First-principles data

Task: estimate the r²SCAN+rVV10 result for Rb<sub>2</sub>CmBr<sub>6</sub> (space group P-3m1).
Answer: cell volume per atom 34.2 Å^3/atom

Task: estimate the DFT-r2SCAN result for Pr<sub>4</sub>Se<sub>3</sub>O<sub>10</sub>F<sub>6</sub> (space group C2/c).
Answer: Bader partial charge averaged over Pr sites 2.41 e, Bader partial charge averaged over Se sites 2.39 e, Bader partial charge averaged over O sites -1.19 e and Bader partial charge averaged over F sites -0.82 e